Computed values

r2SCAN run on tetragonal Sm3Si6N11 (No. 100) finished: electronic contribution to the dielectric constant = 4.99, lattice contribution to the permittivity ε_latt = 8.16, refractive index = 2.23, birefringence = 0.063, optical reflectivity at photon energies below Eg = 0.145, electronic polarizability volume = 33.1 Å³ per formula unit
r²SCAN with spin–orbit coupling run on monoclinic rubidium potassium silver fluoride RbKAgF6 (No. 8) finished: m_orb(Ag) for M ∥ [304] = 0.004 Bohr magnetons, orbital magnetic moment of silver with spins along the b axis = 0.063 Bohr magnetons
r²SCAN+D3(BJ) run on trigonal AlPSnS (No. 156) finished: electron effective mass = 0.49 m0
HSE06 with spin–orbit coupling run on orthorhombic ZnK2Ge2O6 (No. 20), n-type carriers finished: maximum power factor divided by relaxation time at 300 K = 2.7 ×10¹⁰ W/(m K² s), maximum power factor divided by relaxation time at 600 K = 7.4 ×10¹⁰ W/(m K² s), maximum power factor divided by relaxation time at 900 K = 14 ×10¹⁰ W/(m K² s)
r2SCAN run on La2NTeF (I-4m2) (remark: signs depend on the cell's orientation) finished: piezoelectric matrix element e15 (stress-charge form) = 0.62 C m⁻², piezoelectric matrix element e31 (stress-charge form) = -0.15 C m⁻²
SevenNet-0 (machine-learned potential) run on monoclinic intermetallic Mg4Cu3AgAl4 (No. 10) finished: shear modulus (VRH average) = 24.45 GPa, Hill Young's modulus EH = 66.24 GPa, Γ-point frequency of the computational cell's topmost phonon branch = 398.8 1/cm, ΔE_mix vs. Imma MgCuAl and Imma MgAgAl = 0.724 meV per atom, VRH Poisson's ratio = 0.355, polycrystalline P-wave velocity = 5.087 km s⁻¹
r2SCAN run on tetragonal intermetallic V2Ga3 (No. 83) finished: d ln μ/d ln V of the magnetic moment μ = 3.29, modulus of hydrostatic compression = 123 GPa
r²SCAN+U run on monoclinic yttrium magnesium nickel oxide Y2MgNiO6 (No. 14) finished: electron effective mass along the b axis = 2.4 m0, me* at 10° from a = 4.0 m0, electron m* at 10° relative to the a–b plane normal = 4.8 m0
r2SCAN run on triclinic lithium tin oxide Li6Sn4O11 (No. 2) finished: mean atomic volume = 10.7 Å³/atom
r²SCAN+rVV10 run on Rb3Y(BO3)2 (P-3m1) finished: calculated density = 4.08 g/cm³, ΔE vs. competing phases = -18 meV per atom, atomization energy per atom = 5.75 eV per atom
HSE06 run on wurtzite AlN (P63mc), Ce on Al's site finished: spectral width of the emission at T = 300 K (e⁻ capture, initial q = +1) = 0.60 eV
r2SCAN run on rhombohedral radium osmium fluoride RaOsF6 (No. 166) finished: electron occupation of the 5d subshell per osmium atom = 5.4, osmium 5d band centre (filled states only, valence band top at zero) = -4.11 eV, electron occupation of the 2p subshell per fluorine atom = 5.6, fluorine 2p band centre (filled states only, valence band top at zero) = -5.71 eV
r2SCAN run on monoclinic cesium actinium platinum oxide CsAcPtO3 (No. 12) finished: hull distance = 30 meV per atom, atomization energy per atom = 5.17 eV per atom, calculated density = 8.74 g/cm³, formation energy per atom including spin-orbit coupling = -2.102 eV per atom
r²SCAN+U run on PbNiF6 (R-3), at 300 K finished: phonon thermal conductivity in the a direction inside one 100 nm grain = 3.4 W/m·K, lattice thermal conductivity along the b axis within a single 100 nm grain = 3.4 W/m·K, single-grain lattice thermal conductivity κl (c axis, 100 nm grain) = 4.7 W/m·K
vdW-DF-cx run on diopside (MgCaSi2O6) (No. 15) finished: formation energy per atom = -3.05 eV per atom [measured: formation enthalpy = -3206.2 kJ/mol, or -3.323 eV/atom (diopside, 298 K)]
PBEsol run on Pd2AgAu (P2/m) finished: lowest ω_opt(Γ) (< 0 if imaginary) = 81.61 1/cm
BEEF-vdW run on orthorhombic intermetallic ScNi4In (No. 65) finished: density of states within about 0.2 eV of the Fermi energy = 0.806 states/eV per atom
sX-LDA run on SrPtAl3 (I4mm) finished: calculated energy gap = 0.00 eV
r2SCAN run on monoclinic erbium platinum fluoride ErPtF7 (No. 14) finished: average volume of erbium atoms by Bader partitioning = 11.9 Å³, average volume of platinum atoms by Bader partitioning = 12.1 Å³, average volume of fluorine atoms by Bader partitioning = 13.6 Å³
r²SCAN+rVV10 run on Rb4TlBr5 (I4/m) finished: shear modulus μ = 7.3 GPa, Young's modulus = 19.1 GPa, Poisson's ratio = 0.31, calculated density = 4.01 g/cm³, modulus of hydrostatic compression = 16.9 GPa, universal anisotropy = 5.1
r2SCAN run on tetragonal intermetallic Y3ScIr4 (No. 123), Mössbauer signal from 193Ir nuclei finished: average isomer shift relative to Ir metal = 1.28 mm/s
r²SCAN with spin–orbit coupling run on Zn2TeSe (R3m), electrons finished: Seebeck coefficient (1e+18 cm⁻³ doping, 300 K) = -237 μV/K, Seebeck coefficient (1e+19 cm⁻³ doping, 300 K) = -85 μV/K, Seebeck coefficient (1e+20 cm⁻³ doping, 300 K) = -25 μV/K
r²SCAN+SOC run on tetragonal intermetallic Ba10CaLa (No. 139) finished: calculated energy gap = 0.00 eV
r²SCAN+rVV10 run on PtTe2 monolayer/1T-TaS2 interface finished: Wad (unrelaxed) = 0.328 J/m^2, interface distance d = 3.306 Å, contact work function = 5.205 eV, sheet-induced vacuum level shift = -0.445 eV